Computed values

Within DFT-PBEsol, CoNi5Ti in I4mm is found to have a mean atomic volume of 11.0 Å^3/atom.
CaCu2Ga2 in P4/nmm was studied in DFT (r2SCAN), where its hyperbolic bandwidth equals 0.00 eV and its avg. Im ε_inter for λ from 800 to 2500 nm equals 36.
La2RhPd in C2/m was studied in DFT (r2SCAN), where its volume-specific absorption cross-section σ_abs/V of a small sphere in H₂O (400–700 nm) equals 14 μm²/μm³ and its volume-specific absorption cross-section σ_abs/V of a small sphere in H₂O (700–1350 nm) equals 5.6 μm²/μm³.
Within r2SCAN with HSE06 band edges, interstitial H in OsSbSe in P21/c (in the growth that favours it most) is found to have a defect formation energy ΔHD,q (q = +1, EF = EV) of 0.60 eV, a defect formation energy ΔHD,q (q = 0, EF = EV) of 1.93 eV and a defect formation energy ΔHD,q (q = -1, EF = EV) of 3.28 eV.
Within r2SCAN+U, AgV4O10 in P1 is found to have a shear modulus G of 19.6 GPa, an E-modulus of 53.8 GPa, a Poisson ratio (ν) of 0.37, a volumetric mass density of 4.18 g cm⁻³, a hydrostatic bulk modulus of 39.2 GPa and a Ranganathan–Ostoja-Starzewski anisotropy index of 18.
InTe in P6_3/mmc was studied in r2SCAN+rVV10, where its bare Drude plasma energy equals 4.84 eV, its minimum Drude plasma frequency over polarization directions equals 4.13 eV, its lowest plasmon energy equals 13.75 eV, its solar absorptance of an opaque sample equals 52 %, its daylight transmittance of a 10 nm film equals 29 % and its hyperbolic bandwidth equals 0.00 eV.
An isolated sheet of SnTeS4 in C2/m (3 layers) was studied in HSE06+D3, where its CBM depth below vacuum equals 4.90 eV.
Ba2Cu5Zn12 in R-3m was studied in DFT (r2SCAN), where its hyperbolic bandwidth equals 0.00 eV and its avg. Im ε_inter for λ from 800 to 2500 nm equals 66.
Sc12Co6In in Im-3 was studied in DFT (r2SCAN), where its number of interstitial electrons per formula unit equals 1.09.
SrAu2Ga2 in P4/nmm was studied in PBEsol+SOC, where its ħω_p,a equals 5.4 eV and its plasma frequency ωp along c equals 3.1 eV.
CuAuSe3 in Pnma was studied in DFT (r2SCAN), where its 3d-projected electron count per Cu site in the occupied bands equals 9.7, its DOS-weighted average of E − EF over occupied Cu 3d states equals -2.31 eV, its 5d-projected electron count per Au site in the occupied bands equals 9.3, its DOS-weighted average of E − EF over occupied Au 5d states equals -4.57 eV, its 4p-projected electron count per Se site in the occupied bands equals 4.4 and its DOS-weighted average of E − EF over occupied Se 4p states equals -3.45 eV.
Within DFT (r2SCAN), Sc3Pd7Si4 in C2/m is found to have a mean atomic volume of 15.8 Å^3/atom.